Q: What does HSE06, as a correction to r2SCAN+rVV10 give for the (001) surface of scheelite-type CaMoO4 (I41/a)?
A: The surface HSE06 ionization potential is 8.52 eV and the surface EA (HSE06) is 3.67 eV.

Q: What does HSE06, as a correction to r2SCAN+rVV10 give for chalcopyrite CuAlTe2(110)?
A: The surface HSE06 ionization potential is 5.42 eV and the depth of the HSE06 conduction band edge below the vacuum level at the most stable surface is 3.16 eV.

Q: What does HSE06, as a correction to r2SCAN+rVV10 give for TiSi(P2O7)2(10-10) (P-3) (remark: about 2.6 eV less on a face of like energy)?
A: The surface HSE06 ionization potential is 12.29 eV and the surface EA (HSE06) is 7.22 eV.